{"formula": "triclinic Y6CoI10", "sg": "P-1", "xc": "r2SCAN+U+rVV10", "density [g/cm³]": 5.02, "energy above competing phases [meV/atom]": 2}
{"formula": "AlN (aluminum nitride)", "case": "(110) surface slab, about 11 Å thick, with Ga for the outermost Al", "xc": "hybrid DFT (HSE06)", "electron affinity [eV]": 3.1}
{"formula": "triclinic La2CrReO8", "sg": "P-1", "xc": "DFT (r2SCAN)", "volume [Å³/atom]": 13}
{"formula": "tetragonal BeCoF4", "sg": "I-4", "case": "double counting: following, kelvin: 600", "xc": "PBEsol+DMFT at 600 K, paramagnetic", "gap of the paramagnet by DMFT [eV]": 7.1, "paramagnet's largest lasting local moment along one axis by DMFT [μB]": 2.9, "largest instantaneous local moment along one axis by DMFT [μB]": 2.95}
{"formula": "trigonal Fe3Rh2Ga", "sg": "P-3m1", "xc": "DFT-PBE", "density [g/cm³]": 9.33, "energy above competing phases [meV/atom]": 37, "cohesive energy [eV/atom]": 5.04, "states at Fermi level [per eV per atom]": 0.24}
{"formula": "CaCu5-type SrCu5", "xc": "PET-OMAD-S (machine-learned potential)", "lowest optical phonon at the zone centre (negative if imaginary) [cm⁻¹]": 74.77}
{"formula": "rutile rhodium dioxide", "xc": "DFT-PBEsol", "elastic constant C33 [GPa]": 568.5, "elastic constant C44 [GPa]": 116.4, "Poisson's ratio (Hill average)": 0.333}
{"formula": "orthorhombic SiSe (silicon monoselenide)", "sg": "Cmcm", "xc": "vdW-DF-cx", "net moment [μB/atom]": 0.0}
{"formula": "rhombohedral K2(BH4)H", "sg": "R3m", "xc": "DFT-PBE", "volume [Å³/atom]": 16}
{"formula": "alpha-magnesium metal", "xc": "PET-OMAD-S (machine-learned potential)", "remark": "without LO-TO splitting", "top optical phonon [cm-1]": 251, "observed": "highest zone-centre phonon 7.23 THz (hcp, 290 K, Γ3+ mode, from force-constant fit to measured phonon data)"}
{"formula": "orthorhombic CaPb2AuO6", "sg": "Cmmm", "xc": "DFT (r2SCAN)", "net moment [μB/atom]": 0.0}
{"formula": "LiBiCl4", "sg": "C2/m", "case": "sheet, 1 layer", "xc": "DFT (LDA)", "cleavage energy [J/m2]": 0.2}
{"formula": "monoclinic InP3O9 (indium metaphosphate)", "sg": "Cc", "xc": "MACE-MPA-0+D3(BJ) (machine-learned potential)", "energy of formation [eV/atom]": -2.3}
{"formula": "zinc-blende ZnS", "sg": "F-43m", "case": "+3% uniaxial strain along [001]", "xc": "DFT-PBEsol", "density [g/cm³]": 4.175, "mean distance to the nearest neighbour [Å]": 2.327, "shortest distance from S to its first shell of neighbours [Å]": 2.327, "longest distance from S to its first shell of neighbours [Å]": 2.327, "mean transverse strain [%]": -1.100, "observed": "unstrained ZnS (zinc blende, F-43m): density 4.1 g/cm³ (average for mineral)"}
{"formula": "BiSn3F9", "sg": "R-3", "xc": "a learned potential, harmonic, on a structure that the potential relaxed and DFT didn't", "lowest optical phonon at Γ (negative if imaginary) by a learned potential [cm⁻¹]": 29, "highest phonon at Γ without the LO shift by a learned potential [cm⁻¹]": 537, "lowest phonon among the waves that double the cell (negative if imaginary) by a learned potential [cm⁻¹]": -5, "top of the phonon spectrum by a learned potential [cm⁻¹]": 539}
{"formula": "α-MgH2", "sg": "P42/mnm", "xc": "DFT-PBEsol", "remark": "doubtful", "mean linear thermal expansion coefficient at 300 K [10⁻⁶/K]": 3.854, "thermal expansion coefficient across the c axis at 300 K [10⁻⁶/K]": 2.396, "mean Grüneisen parameter at 300 K": 0.292}
{"formula": "Bi2Te2S", "case": "free-standing 2D crystal, two layers, parallel, Te over S", "xc": "PET-MAD-S 1.6+D3(BJ) (machine-learned potential)", "binding energy of the two layers [J/m²]": 0.327}
{"formula": "triclinic TlLaF6", "sg": "P1", "xc": "DFT (r2SCAN)", "density [g/cm³]": 7.39, "cohesive energy [eV/atom]": 4.64}
{"formula": "orthorhombic GeSiO4", "sg": "Cmmm", "case": "+4.5% shear strain between [001] and [010]", "xc": "DFT (r2SCAN)", "static permittivity": 12}
{"formula": "CdTe:Na (N_Na = 10^20.2 cm⁻³, T_growth = 700 °C, anion share = 0.1)", "xc": "VASP (PBEsol with hybrid band edges)", "acceptor level [eV]": 0.0498, "log10 of the compensating charge per cm³": 19.41, "supersaturation [eV]": 0.0224}
{"formula": "orthorhombic Cd2GaTaP4", "sg": "Pmm2", "xc": "DFT-PBEsol", "lowest optical phonon at the zone centre (negative if imaginary) [cm⁻¹]": 35.62}
{"formula": "alpha-lithium nitridoborate", "xc": "hybrid DFT (HSE06)", "calculated least direct gap [eV]": 5.23}
{"formula": "hexagonal Mn4Ni3Cu3Si2", "sg": "P-6m2", "xc": "DFT (r2SCAN)", "net moment [μB/atom]": 0.0}
{"formula": "NaIn", "sg": "Fd-3m", "xc": "DFT-PBEsol", "remark": "doubtful", "electron-phonon coupling constant λ": 0.306}